FePdSb in P4/nmm was studied in rVV10, where its bulk modulus K equals 102 GPa.
Within HSE06, Mg2Sc3Ag in P4/mmm is found to have a heat of formation of -0.1 eV/atom.
Ag2CuAsS4 in I-4 was studied in r2SCAN, where its ΔE(VB1–VB2) equals 0.00 eV.
Within r2SCAN+U, CuGeO3 in Cc (remark: not an altermagnet) is found to have a spin polarisation of the current along its most favourable direction of 0.00 %, a maximum altermagnetic splitting ΔE_max of 0.00 eV and an avg. altermagnetic splitting ΔE_avg of 0.000 eV.